Computed values

When MnSi₂ (space group I4/mmm) is calculated with DFT-r2SCAN, the net magnetic moment is 0.00 μB per formula unit.

We ran DFT-HSE06 on TiV(BO₃)₂ (space group R-3) and found that its total magnetic moment is 0.00 μB/formula unit.